Calculated properties

[r²SCAN+U] triclinic BaV8O16 (space group P-1, triclinic): unit cell volume (25 atoms) = 291.2 Å³
[DFT (r2SCAN)] Ti2V2Pd (space group I4/mmm): cell volume = 147.5 Å³, number of atoms in the cell = 10
[hybrid DFT (HSE06)] rhombohedral GeSi3C3Sn (space group R3m, rhombohedral): cell volume (hexagonal axes) = 334.8 Å³, number of atoms in the cell = 24
[hybrid DFT (HSE06)] trigonal K2InScS4 (space group P-3m1, trigonal): conventional cell volume = 187.9 Å³, number of formula units Z = 1, volume per atom = 23.49 Å³
[DFT (PBE)] trigonal TaSi3C4 (space group P3m1, trigonal): cell volume V = 183.3 Å³, number of formula units Z = 2, volume per atom = 11.46 Å³
[r²SCAN+U] monoclinic Sr2VWO6 (space group P2_1/c, monoclinic): unit cell volume = 246.6 Å³, number of formula units Z = 2
[PET-MAD-S 1.6 (machine-learned potential)] Y6C2N (space group C2/m): unit-cell volume = 407.6 Å³, number of formula units Z = 2, volume per atom = 22.64 Å³
[DFT (r2SCAN)] hexagonal Gd3Ni8Al (space group P6_3/mmc, hexagonal): unit-cell volume (Z = 2) = 352.6 Å³
[rev-vdW-DF2] chalcopyrite MgSiP2: cell volume V (Z = 4) = 335.8 Å³
[DFT (PBEsol)] tetragonal YAu4Ag2 (space group I4/mmm, tetragonal): conventional cell volume = 262.4 Å³, number of formula units Z = 2
[r²SCAN+D3(BJ)] tetragonal AgReO4 (space group I4_1cd, tetragonal): unit cell volume = 1562 Å³, number of formula units Z = 16
[DFT (PBEsol)] tetragonal Fr2AsOCl4F (space group I4mm, tetragonal): cell volume V (Z = 2) = 512.8 Å³, volume per atom = 28.49 Å³
[r²SCAN+rVV10] tetragonal BiCdO2Br (space group P4mm, tetragonal): conventional cell volume (5 atoms) = 105.5 Å³
[DFT (PBEsol)] In2SiGeO7 (space group Cm): unit cell volume (Z = 2) = 274.5 Å³
[PET-OMAD-S (machine-learned potential)] cubic Ti6PdCu (space group Pm-3, cubic): conventional cell volume = 122.0 Å³, number of atoms in the cell = 8
[hybrid DFT (HSE06)] MgLa2TlN (space group P4/mmm): cell volume (Z = 1) = 119.4 Å³
[GAM] RbAg2TlSe2 (space group P-3m1): volume of the unit cell (Z = 1) = 190.5 Å³
[PET-OMAD-S (machine-learned potential)] orthorhombic Ta2SiGe (space group Amm2, orthorhombic): volume of the unit cell = 125.0 Å³, number of atoms in the cell = 8
[PET-OMAD-S (machine-learned potential)] triclinic Cd2SnPbGe2P2As2 (space group P1, triclinic): unit cell volume = 238.3 Å³, number of atoms in the cell = 10, volume per atom = 23.83 Å³
[DFT (PBEsol)] rhombohedral PtAuAg2 (space group R3m, rhombohedral): unit cell volume (hexagonal axes) = 193.8 Å³, number of formula units Z = 3
[optPBE-vdW] orthorhombic BaNi2Ga5 (space group Immm, orthorhombic): unit-cell volume (Z = 2) = 302.6 Å³
[vdW-DF] trigonal HfMo2O8 (space group P-3m1, trigonal) (remark: doubtful: it relaxed to a cell whose proportions differ from the given one's by over 8%): cell volume (11 atoms) = 178.8 Å³, volume per atom = 16.26 Å³
[DFT (r2SCAN)] 3R beta-CuSCN (space group R3m): cell volume V (hexagonal axes) = 203.5 Å³, number of atoms in the cell = 12
[r²SCANh] Cu3GeO4 (space group P2/m): volume of the conventional unit cell = 87.04 Å³, number of formula units Z = 1
[hybrid DFT (HSE06)] tetragonal ZnZr3Ti2 (space group P4/mmm, tetragonal): cell volume V (6 atoms) = 119.3 Å³, volume per atom = 19.89 Å³
[HSE06+D3(BJ)] hexagonal AlSe (space group P6_3/mmc, hexagonal): volume of the conventional unit cell (4 atoms) = 90.75 Å³
[DFT (r2SCAN)] monoclinic HfTi3N4 (space group C2/m, monoclinic): volume of the unit cell (16 atoms) = 160.9 Å³
[r²SCAN+rVV10] rhombohedral GdSiTe3 (space group R-3, rhombohedral): unit cell volume (hexagonal axes) = 1007 Å³, number of atoms in the cell = 30
[DFT (r2SCAN)] orthorhombic WFe5Si (space group Amm2, orthorhombic): conventional cell volume = 169.7 Å³, number of atoms in the cell = 14, volume per atom = 12.12 Å³
[DFT (r2SCAN)] tetragonal InVO4 (space group I4_1/a, tetragonal): unit cell volume = 262.6 Å³, number of formula units Z = 4
[DFT (r2SCAN)] rhombohedral ScTiCu2As3 (space group R3m, rhombohedral): unit cell volume (hexagonal axes) = 361.2 Å³, number of atoms in the cell = 21, volume per atom = 17.20 Å³
[r²SCAN+rVV10] tetragonal ZnSiBi2 (space group I-42d, tetragonal): unit cell volume (Z = 4) = 482.1 Å³